Computed values

## B2SO6 (space group Ibam), absolute temperature 300 K
DFT (r2SCAN) results
lattice thermal conductivity within one 100 nm grain (a): 6.0 W/(m K)
lattice thermal conductivity within one 100 nm grain (b): 5.9 W/(m K)
lattice thermal conductivity within one 100 nm grain (c): 8.4 W/(m K)